Simulation summary

According to r²SCAN+rVV10, Rb4SiTe4 (P4_2/nmc) has a vibrational entropy at 50 K of 110.7 J/(mol K), a vibrational entropy at 100 K of 225.9 J/(mol K), a vibrational entropy at 200 K of 363.6 J/(mol K), a vibrational entropy at 298 K of 449.1 J/(mol K), a vibrational entropy at 600 K of 603.9 J/(mol K) and a vibrational entropy at 1000 K of 717.3 J/(mol K).
According to PBEsol, RhAl (R-3m) has a mean linear expansion coefficient α at 300 K of 8.658 10⁻⁶/K, a Gruneisen gamma at 300 K of 1.960, a Cp(300 K) of 45.44 J/(mol K) and a 298.15 K entropy of 50.54 J/(mol K).
According to r2SCAN, LuRhAl (Pnma) has an E above hull of 0.0 meV atom⁻¹, a crystal binding energy relative to isolated atoms of 5.44 eV per atom, a DOS at EF of 0.49 per eV per atom, a band-structure Sommerfeld coefficient γ_band of 3.51 mJ/(mol K²) and a crystal density of 9.29 g/cm3.
According to r2SCAN, GaB2N2P (I-4m2) has a 298.15 K entropy of 64.80 J/(mol K).